Simulation summary

Formula  Space group  Method  Unit cell volume (Z = 2) [Å³]
Ir5Cu2  Immm  DFT-PBEsol  187.4